Calculated properties

Q: What does HSE give for orthorhombic Ba3CaSbTe2Cl (Immm, #71)?
A: The unit cell volume is 635.6 Å³ and the number of atoms in the cell is 16.

Task: estimate the rVV10 result for Bi6Cu3S10I (Pnma).
Answer: unit cell volume (80 atoms) 1988 Å³ and volume per atom 24.85 Å³